{"formula": "Pr2NiIr intermetallic", "sg": "P21/m, monoclinic", "xc": "r²SCAN", "remark": "4f moments left out", "net magnetic moment [μB per formula unit]": 0.00}
{"formula": "Ni9AuSn2", "sg": "P4/mmm", "xc": "r²SCAN+SOC", "remark": "another spin order may be lower", "net magnetic moment [μB per formula unit]": 2.51}
{"formula": "NiOsO4", "sg": "Cmmm", "xc": "r²SCAN", "net magnetic moment [μB per formula unit]": 1.0}
{"formula": "Ti2CrIr2CuAl2", "sg": "P-4m2, tetragonal", "xc": "r²SCAN", "net magnetic moment [μB per formula unit]": 0.00}
{"formula": "cesium lanthanum chloride (Cs3LaCl6)", "sg": "R3, rhombohedral", "xc": "r²SCAN0", "net magnetic moment [μB per formula unit]": 0.00}
{"formula": "potassium lutetium iron selenide (KLu2FeSe6)", "sg": "R-3, rhombohedral", "xc": "SOGGA", "remark": "another spin order may be lower", "net magnetic moment [μB per formula unit]": 2.62}
{"formula": "Co3Ir intermetallic", "sg": "P2/c, monoclinic", "xc": "r²SCAN", "net magnetic moment [μB per formula unit]": 6.0}
{"formula": "TmPt3Ga2 intermetallic", "sg": "P63/mmc, hexagonal", "xc": "r²SCAN", "remark": "4f moments left out", "net magnetic moment [μB per formula unit]": 0.00}
{"formula": "Lu2ON", "sg": "R-3m", "xc": "r²SCAN", "net magnetic moment [μB per formula unit]": 0.00}
{"formula": "ZrSc2Ir6Co3", "sg": "C2/m", "xc": "LDA", "remark": "another spin order may be lower", "net magnetic moment [μB per formula unit]": 1.91}
{"formula": "lead chromium titanium oxide (Pb2CrTiO6)", "sg": "I4mm, tetragonal", "xc": "r²SCAN", "net magnetic moment [μB per formula unit]": 0.00}
{"formula": "Co3Cu intermetallic", "sg": "Pm-3m, cubic", "xc": "TPSS", "net magnetic moment [μB per formula unit]": 5.26}